{"formula": "AgHgPd₂", "sg": "No. 139", "case": "spin-orbit: if heavy", "xc": "the bands' velocities (r2SCAN, with PBEsol's spin-orbit correction)", "plasma energy ħω_p (r2SCAN) [eV]": 6.24}
{"formula": "alpha-Si₄Zr₅", "xc": "r²SCAN", "plasma energy ħω_p (r2SCAN) [eV]": 2.25, "300 K resistivity of 8-nm-wide square nanowires calculated with the r²SCAN functional [uOhm cm]": 95.2, "r2SCAN electron-phonon resistivity at 77 K in the Ziman approximation [uOhm cm]": 10.00, "Drude momentum relaxation time at T = 300 K calculated with r²SCAN [fs]": 11.7, "phonon-limited (1/ρ)(dρ/dT) at T = 300 K from r2SCAN [% per K]": 0.384, "maximum-to-minimum directional resistivity ratio": 2.21}